{"formula": "NbPt5Pd2", "sg": "I4/mmm", "xc": "LDA", "density of states within about 0.2 eV of the Fermi level [states/eV per atom]": 0.963}
{"formula": "Ir2Rh", "sg": "P4/mmm", "case": "(110) surface plane, d_slab = 7.6 Å", "xc": "r2SCAN", "density of states within about 0.2 eV of the Fermi level [states/eV per atom]": 1.517}